Ba3SnTe4 (space group No. 221)
functional: PET-OMAD-S (machine-learned potential)
remark: doubtful: the cell and its end members may not have kept one structure
SnTe–BaTe mixing energy (Fm-3m endmembers as reference): 52.85 meV per atom

KSnO2 (space group No. 2)
functional: r²SCAN
r2SCAN electronic dielectric constant: 3.65

ScTiRuO6 (space group P-31c)
functional: r²SCAN
number of electrons in occupied 3d states per Sc atom: 1.1
Sc 3d-band center vs. VBM (occupied states): -3.46 eV
number of electrons in occupied 3d states per Ti atom: 1.9
Ti 3d-band center vs. VBM (occupied states): -3.86 eV
number of electrons in occupied 4d states per Ru atom: 5.5
Ru 4d-band center vs. VBM (occupied states): -4.26 eV

tetragonal SrAu2O4(112)/monoclinic Y2SiO5(20-1)
functional: r2SCAN+rVV10 with HSE06 band edges
valence band offset of SrAu2O4 with respect to Y2SiO5: 0.77 eV
conduction band offset of SrAu2O4 with respect to Y2SiO5: -2.66 eV

CeCoGe (space group No. 129)
functional: r²SCAN
width of the photon-energy range with hyperbolic dispersion: 0.00 eV
interband ε_2 averaged over 800–2500 nm: 28

Sr8P5H (space group No. 82)
functional: r2SCAN+rVV10
energy separation ΔE to the next valence band: 0.00 eV

FeAl15Sn8O32 (space group P1)
functional: r²SCAN
remark: the magnetic order is undecided
magnetic moment: 0.09 μ_B/atom

KNaTe (space group No. 62), strontium substituting for potassium, growth conditions giving the lowest defect formation energy
functional: r2SCAN+rVV10 with HSE06 band edges
remark: further charges may be stable
defect formation energy E^f for a mid-gap Fermi level: -0.48 eV

MnZr2O5 (space group Cmcm)
functional: r2SCAN+U
shear modulus of elasticity: 54 GPa
elastic modulus: 147 GPa

NiGe (space group Pmmn)
functional: BEEF-vdW
theoretical electronic band gap: 0.00 eV

LiMoO2(AsO4) (space group P21)
functional: r2SCAN + spin-orbit coupling
band gap E_g including spin-orbit coupling (r2SCAN): 2.85 eV

Mg2CoZn3 (space group No. 166)
functional: r²SCAN
magnetic moment: 0.00 μ_B/atom